Calculated properties

La3Pd7Au2 [R-3m, rhombohedral]
functional: r2SCAN
imaginary part of the interband dielectric function at 3 eV: 15
imaginary part of the interband dielectric function at 5 eV: 7.7

NdPd2Ge2 [I4/mmm, tetragonal]
functional: r2SCAN
imaginary part of the interband dielectric function at 3 eV: 8.7
imaginary part of the interband dielectric function at 5 eV: 8.3

Ba2Ag5Au12 [R-3m]
functional: r2SCAN
imaginary part of the interband dielectric function at 3 eV: 6.1
imaginary part of the interband dielectric function at 5 eV: 5.3

Ag5Al2 [C2/m, monoclinic]
functional: r2SCAN
imaginary part of the interband dielectric function at 3 eV: 8.8
imaginary part of the interband dielectric function at 5 eV: 3.5

YPdPtSi2 [P4/nmm, tetragonal]
functional: r2SCAN
imaginary part of the interband dielectric function at 0.5 eV: 46
imaginary part of the interband dielectric function at 0.75 eV: 27
imaginary part of the interband dielectric function at 1 eV: 23
imaginary part of the interband dielectric function at 1.25 eV: 25
imaginary part of the interband dielectric function at 1.5 eV: 16
imaginary part of the interband dielectric function at 2 eV: 9.5

Y6Cu5Al [Cmmm, orthorhombic]
functional: r2SCAN
imaginary part of the interband dielectric function at 0.5 eV: 73
imaginary part of the interband dielectric function at 0.75 eV: 51
imaginary part of the interband dielectric function at 1 eV: 32
imaginary part of the interband dielectric function at 1.25 eV: 17
imaginary part of the interband dielectric function at 1.5 eV: 12
imaginary part of the interband dielectric function at 2 eV: 9.9

CrFeSb [F-43m, cubic]
functional: r2SCAN
imaginary part of the interband dielectric function at 3 eV: 12
imaginary part of the interband dielectric function at 5 eV: 10

MgCu5 [P-62m, hexagonal]
functional: r2SCAN
imaginary part of the interband dielectric function at 0.5 eV: 49
imaginary part of the interband dielectric function at 0.75 eV: 15
imaginary part of the interband dielectric function at 1 eV: 12
imaginary part of the interband dielectric function at 1.25 eV: 21
imaginary part of the interband dielectric function at 1.5 eV: 19
imaginary part of the interband dielectric function at 2 eV: 7.4